{"compound": "Cd4La3", "space_group": "Immm", "method": "r²SCAN", "volume of the unit cell (14 atoms) [Å³]": 399.8, "volume per atom [Å³]": 28.56}
{"compound": "gamma-indium monoselenide", "space_group": "R3m", "method": "PBEsol+D3", "unit cell volume (hexagonal axes) [Å³]": 345.1, "number of atoms in the cell": 12}